1. As₂Se₃ [P1̄, #2]: r2SCAN+rVV10 elastic stiffness constant C44 6.6 GPa, elastic stiffness constant C55 1.5 GPa, elastic stiffness constant C66 14.5 GPa, elastic stiffness constant C14 0.1 GPa, elastic stiffness constant C15 -2.0 GPa, elastic stiffness constant C16 -1.0 GPa
2. Li₂Mg₃Pt₂Ga [P4̄m2, #115]: r2SCAN unscreened plasma frequency 5.85 eV, Fermi velocity vF (rms) 8.02 ×10⁵ m/s, bulk resistivity × electron mean free path 12.2 ×10⁻¹⁶ Ω m², lowest Drude plasma frequency 5.10 eV, highest plasma frequency ωp in any direction 6.19 eV, resistivity × MFP along the best axis 10.8 ×10⁻¹⁶ Ω m²
3. KTl₂TaSe₄ [I4̄2m, #121]: r2SCAN+rVV10 4p-projected electron count per Se site in the occupied bands 4.6, centre of gravity of the occupied Se 4p states with respect to the top of the valence band -1.64 eV
4. Rb₃YPu₂Se₆ [C2/m, #12]: r2SCAN+rVV10 shifted to the HSE06 gap long-wavelength refractive index 2.18, clamped-ion dielectric permittivity ε(∞) 4.74, real refractive index (589 nm) 2.28, static electronic birefringence 0.162, optical birefringence at 589 nm 0.227, direct absorption onset at α = 1 μm⁻¹ 2.72 eV